First-principles data

Ir3Sr2Zn2 (C2/m)
functional: DFT (r2SCAN)
energy above hull: 106 meV/atom
cohesive energy: 4.26 eV/atom
states at Fermi level: 0.31 per eV per atom
unenhanced Sommerfeld coefficient: 5.04 mJ/(mol K²)
density: 10.37 g/cm³
formation energy with spin-orbit coupling: -0.266 eV/atom

Np2Se6TiTl2 (C2/m)
functional: r2SCAN+rVV10
energy above hull: 52 meV/atom
cohesive energy: 4.54 eV/atom
states at Fermi level: 0.09 per eV per atom
unenhanced Sommerfeld coefficient: 2.2 mJ/(mol K²)
density: 7.21 g/cm³
formation energy with spin-orbit coupling: -1.237 eV/atom